{"formula": "LuB₃C₃", "sg": "P6̄2m", "xc": "DFT-r2SCAN", "volume of the unit cell (Z = 1) [Å³]": 76.65}